Calculated properties

orthorhombic BeThN2 (#63) / r2SCAN meta-GGA / m_h* (∥ b) 0.42 m_0 / m_h* (∥ a) 0.50 m_0 / hole effective mass along the c axis 0.77 m_0
Hf6InSn (Pm-3) / r2SCAN meta-GGA / elastic modulus c11 230 GPa / elastic modulus c12 56.1 GPa / elastic modulus c44 40.4 GPa
monoclinic Ni3PtGe4 (#6) / r2SCAN meta-GGA / real permittivity ε′ at 633 nm 2.6 / imaginary part of the dielectric function at 633 nm 23
trigonal DyTh3Pd12 (#164) / r2SCAN meta-GGA / V/N 18.1 Å3/atom